SG4 run on TiRhCu in No. 15 finished: volume of the unit cell = 163.6 Å³, number of atoms in the cell = 12
r2SCAN+rVV10 run on β-mercury peroxide finished: volume of the unit cell (Z = 4) = 174.2 Å³
MACE-MPA-0 (machine-learned potential) run on TiRuNi3Co3 in Amm2 finished: volume of the conventional unit cell (Z = 2) = 190.9 Å³, volume per atom = 11.93 Å³
r²SCAN run on Y2PS in No. 166 finished: cell volume (hexagonal axes) = 265.0 Å³, number of atoms in the cell = 12
r²SCAN run on MgNi2Ga in No. 225 finished: volume of the unit cell (16 atoms) = 200.1 Å³
GFN1-xTB (tight binding) run on PbSi4C7 in No. 174 finished: unit cell volume = 175.2 Å³, number of atoms in the cell = 12, volume per atom = 14.60 Å³
PET-OMAD-S (machine-learned potential) run on ReB2-type ruthenium diboride finished: conventional cell volume = 52.61 Å³, number of formula units Z = 2
PET-OMat-S (machine-learned potential) run on CoCu2Al3 in No. 156 finished: unit cell volume (Z = 1) = 80.12 Å³
r2SCAN+U run on Ca2CuRh3O8 in No. 8 finished: volume of the conventional unit cell (28 atoms) = 354.2 Å³, volume per atom = 12.65 Å³
revPBE+D3(BJ) run on In2GaAlSe6 in P-6m2 finished: cell volume = 241.9 Å³, number of atoms in the cell = 10
PET-OMAD-S (machine-learned potential) run on MgRuPdIn in F-43m finished: conventional cell volume = 252.2 Å³, number of atoms in the cell = 16
GGA-PBEsol run on FeSi-type osmium monosilicide in No. 198 finished: conventional cell volume = 107.1 Å³, number of formula units Z = 4
r2SCAN+D4 run on Cu2InGaSe4 in I-4 finished: cell volume (16 atoms) = 391.7 Å³
GFN1-xTB (tight binding) run on InB3P4 in No. 160 finished: conventional cell volume (hexagonal axes, 24 atoms) = 370.2 Å³
r²SCAN run on LuScF6 in No. 225 finished: volume of the unit cell (Z = 4) = 570.9 Å³, volume per atom = 17.84 Å³
PET-MAD-S 1.6 (machine-learned potential) run on HfTaV in No. 74 finished: conventional cell volume = 217.4 Å³, number of formula units Z = 4
OFR2 run on Cu2HgSnTe4 in No. 42 finished: unit-cell volume = 946.4 Å³, number of atoms in the cell = 32
r2SCAN+D3 run on LiBe2NOF6 in P3121 finished: unit cell volume (33 atoms) = 397.3 Å³, volume per atom = 12.04 Å³
PBE+D3(BJ) run on TaReS3Se in No. 156 finished: volume of the conventional unit cell = 111.9 Å³, number of atoms in the cell = 6
AM05 run on Lu2Ga in No. 139 finished: conventional cell volume (Z = 2) = 137.7 Å³
r2SCAN+rVV10 run on VReO6 in No. 7 finished: cell volume = 189.4 Å³, number of formula units Z = 2
GGA-PBEsol run on ScRh3B in No. 221 finished: conventional cell volume (Z = 1) = 67.52 Å³
HSE06 run on Rh4As4Te3Se in No. 146 finished: cell volume (hexagonal axes) = 683.9 Å³, number of formula units Z = 3, volume per atom = 19.00 Å³
r2SCAN+rVV10 run on RhH3 in Cmcm finished: unit cell volume = 115.8 Å³, number of formula units Z = 4
MACE-MPA-0 (machine-learned potential) run on MoCoSi in Pnma finished: conventional cell volume (Z = 4) = 148.0 Å³
rVV10 run on YBrClI in P-1 finished: cell volume (Z = 4) = 488.7 Å³, volume per atom = 30.54 Å³
SCAN+rVV10 run on NaTaSe2 in No. 187 finished: volume of the unit cell (4 atoms) = 79.70 Å³
r2SCAN+rVV10 run on BiSbCl4 in No. 79 finished: unit cell volume (Z = 2) = 338.4 Å³, volume per atom = 28.20 Å³
r²SCAN run on Ti2NbZn in I4/mmm finished: unit cell volume = 131.3 Å³, number of formula units Z = 2
r²SCAN run on Mg2CdS3 in No. 43 finished: unit cell volume (Z = 16) = 2249 Å³
MACE-MPA-0+D3(BJ) (machine-learned potential) run on ZrO2 in P42/nmc finished: volume of the conventional unit cell = 69.18 Å³, number of formula units Z = 2, volume per atom = 11.53 Å³
r²SCAN run on SrCrTiO6 in No. 2 finished: unit cell volume (72 atoms) = 965.5 Å³